Simulation summary

We ran a learned potential on amorphous Si0.62La0.3Ta0.08O1.89 and found that its dens. is 3.992 g/cm³, its number of atoms per unit volume is 66.972 atoms/nm³ and its mean coordination of the cations is 5.012.

When Sr2EuTaO6 (R-3) is calculated with r2SCAN, the formation energy relative to the convex hull is 11 meV atom⁻¹, the E_coh is 6.33 eV/atom, the crystallographic density D_x is 6.91 g/cm³ and the heat of formation with spin-orbit effects included is -3.256 eV/atom.

We ran r2SCAN on Sc2CSb (R-3m) and found that its enthalpy of formation is -0.86 eV/atom.

We ran HSE06 with spin–orbit coupling on holes in the valence band of TiAl3-type TaGa3 and found that its maximum S²σ/τ at 300 K is 3.0 ×10¹⁰ W/(m K² s), its maximum S²σ/τ at 600 K is 6.4 ×10¹⁰ W/(m K² s) and its maximum S²σ/τ at 900 K is 7.6 ×10¹⁰ W/(m K² s).

When NbV2Mo3 (P4/mmm) is calculated with r2SCAN, the shortest V–Mo bond length is 2.66 Å and the shortest Nb–Mo bond length is 2.75 Å.

We ran r²SCAN with spin–orbit coupling on electrons in the conduction band of AgBS2 (R3c) and found that its Seebeck coefficient at 600 K and a carrier concentration of 1e+18 cm⁻³ is -733 uV/K, its Seebeck coefficient at 600 K and a carrier concentration of 1e+19 cm⁻³ is -534 uV/K, its Seebeck coefficient at 600 K and a carrier concentration of 1e+20 cm⁻³ is -336 uV/K and its Seebeck coefficient at 600 K and a carrier concentration of 1e+21 cm⁻³ is -141 uV/K.

We ran a learned potential on amorphous S82Sb18 (remark: the network and its density may be an artifact of the potential) and found that its dens. is 2.968 g/cm³ and its number of atoms per unit volume is 37.080 atoms/nm³.

When epsilon-TiO is calculated with HSE06, the lowest Γ-point phonon frequency excluding acoustic modes (imaginary reported as negative) is 259.8 cm^-1.